compound & space group & case & method & remark & formation energy with the Fermi level at midgap [eV] \\
\hline
PbSb2O6-type CaO$_{6}$Sb$_{2}$ & P$\bar{3}$1m & Si dopant on a Sb site (Si$_\text{Sb}$), in the growth that favours it most & r2SCAN with HSE06 band edges & further charges may be stable & 2.19 \\